NaSr2AuO4 (P4/mmm) was studied in r²SCAN, where its cell volume equals 118.0 Å³, its number of atoms in the cell equals 8 and its volume per atom equals 14.75 Å³.
Ag3CuIr4O32S8 (C2/m, no. 12) was studied in HSE, where its cell volume (96 atoms) equals 1272 Å³.
Within MACE-MPA-0 (machine-learned potential), Se4TiZr (Pmmn, no. 59) is found to have a cell volume of 362.7 Å³ and a number of formula units Z of 2.
Within HISS, Cs2Pd3Se4 (Fmmm, no. 69) is found to have a cell volume (Z = 4) of 1073 Å³.
Within r2SCAN+rVV10, Sn4As7N (R3) is found to have a cell volume (hexagonal axes) of 799.3 Å³ and a number of atoms in the cell of 36.
Al2LaO6Y (Imm2, no. 44) was studied in GGA-PBEsol, where its cell volume (20 atoms) equals 210.8 Å³.
Mg2TeO5 (Cmcm) was studied in HSE, where its cell volume (Z = 4) equals 388.5 Å³.
Within GGA-PBEsol, AuLa4PbPt2 (Pmm2, no. 25) is found to have a cell volume (Z = 1) of 215.0 Å³.
Within r²SCAN, HfMoGaC (P-3m1) is found to have a cell volume (8 atoms) of 117.1 Å³.
Within r²SCAN, Nb3V (Fm-3m, no. 225) is found to have a cell volume of 275.4 Å³ and a number of formula units Z of 4.
Within PET-OMat-S (machine-learned potential), TiGaSi (Cmcm) is found to have a cell volume (Z = 4) of 182.4 Å³.
Within r2SCAN+rVV10, Hf3S5Se (P3m1) is found to have a cell volume of 204.6 Å³, a number of formula units Z of 1 and a volume per atom of 22.73 Å³.
CuNiSn4 (P4/mmm, no. 123) was studied in HSE, where its cell volume (6 atoms) equals 127.0 Å³.
Pd2SbSm3Y2 (I-42m, no. 121) was studied in r²SCAN, where its cell volume equals 847.4 Å³, its number of formula units Z equals 4 and its volume per atom equals 26.48 Å³.
reidite (ZrSiO4) (I41/a) was studied in GGA-PBEsol, where its cell volume (Z = 4) equals 234.5 Å³.
Within PET-OMat-S (machine-learned potential), Ge2LaRu2Zn (P4mm, no. 99) is found to have a cell volume of 116.7 Å³ and a number of atoms in the cell of 6.